Q: What does r²SCAN give for Cu3Sn (P63/mmc) (+1.2% biaxial strain in the (11-20) plane)?
A: The relative change in the (11-20) interplanar spacing is -1.590 %.